Calculated properties

## Ag2In4Se7 [C2]
DD-RSH-CAM with spin-orbit coupling results
computed energy by which the lowest direct gap exceeds the band gap with the DD-RSH-CAM functional: 0.00 eV

## LaSnOTe₂ [P4/nmm, #129]
HSE06 results
computed Eg: 0.00 eV

## HgZn₅S₅Se [P3m1, #156]
Stillinger-Weber (force field) results
minimum optical phonon frequency ω_min at the Γ point (imaginary modes negative): 33.15 cm⁻¹

## ScTaRuIr [F-43m]
r2SCAN results
interband contribution to ε2 at 3 eV: 20
interband contribution to ε2 at 5 eV: 15

## Sc₃Hf₄N₈ [C2/m, #12], (001) face
r2SCAN results
γ_surf: 1.36 J m⁻²

## Pd₅TlAs [P4/mmm, #123]
PBEsol+SOC results
unscreened plasma frequency: 3.1 eV
root-mean-square Fermi velocity: 0.64 ×10⁶ m/s
electron–phonon coupling-weighted log-average phonon energy ħω_log: 13 meV
α²F(ω)/ω-weighted RMS phonon energy: 15 meV
electron-phonon coupling constant λ times mean square phonon energy: 25 meV²
median phonon energy weighted by α²F(ω)/ω: 13 meV

## C₁₄H₂₀N₂NiO₈S₂ [P1̄, #2]
r2SCAN+rVV10 results
computed Eg: 2.69 eV

## (NF₃)(CF₄) [Cm, #8]
BSE on r2SCAN results
N K-edge linear dichroism: 18.37 Mb
E_CBM − E_peak for the first N K-edge XANES peak (BSE): 10 eV